Computed values

Pt5NiCu4 (space group P4/mmm)
functional: DFT-r2SCAN
electronic DOS in a window of about ±0.2 eV centered on the Fermi energy: 0.759 states/eV per atom
spin polarization near E_F: -24.82 %
maximum local spin moment: 1.051 Bohr magnetons

ScAuZnAl (space group F-43m)
functional: WC
electronic DOS in a window of about ±0.2 eV centered on the Fermi energy: 0.301 states/eV per atom
Fermi velocity averaged over the Fermi surface: 7.987 10⁵ m/s

ordered W0.5Mo0.5Ru (space group P4/mmm)
functional: SCAN
electronic DOS in a window of about ±0.2 eV centered on the Fermi energy: 0.931 states/eV per atom
Fermi velocity averaged over the Fermi surface: 5.600 10⁵ m/s

TaTi5C3 (space group R3)
functional: DFT-HSE06
electronic DOS in a window of about ±0.2 eV centered on the Fermi energy: 0.656 states/eV per atom

BeGaB (space group F-43m)
functional: DFT (LDA)
electronic DOS in a window of about ±0.2 eV centered on the Fermi energy: 0.047 states/eV per atom

Sc3Au4 (space group I4/mmm), on the lattice of Sc3Cu4
functional: HSE03
electronic DOS in a window of about ±0.2 eV centered on the Fermi energy: 0.691 states/eV per atom

VSn2 (space group I4/mcm), (101) surface plane, 10.3 Å film
functional: HSEsol
electronic DOS in a window of about ±0.2 eV centered on the Fermi energy: 0.431 states/eV per atom

VWTi2Si4 (space group Pmm2)
functional: MS-PBEl
electronic DOS in a window of about ±0.2 eV centered on the Fermi energy: 0.534 states/eV per atom

alpha-VIr (space group Cmmm), +1.2% uniaxial strain along [010]
functional: DFT-HSE06
electronic DOS in a window of about ±0.2 eV centered on the Fermi energy: 0.149 states/eV per atom
strain energy per atom: 2.293 meV atom⁻¹
tension-positive uniaxial stress: 4.517 GPa

ordered Ta0.8Nb0.2Ir (space group P4/mmm)
functional: rev-vdW-DF2
electronic DOS in a window of about ±0.2 eV centered on the Fermi energy: 0.777 states/eV per atom

Zr3GaN (space group Cmcm)
functional: AM05
electronic DOS in a window of about ±0.2 eV centered on the Fermi energy: 0.598 states/eV per atom

Ta2FeCo2 (space group Immm)
functional: OFR2
electronic DOS in a window of about ±0.2 eV centered on the Fermi energy: 0.887 states/eV per atom
spin polarization near E_F: 3.91 %
maximum local spin moment: 1.955 Bohr magnetons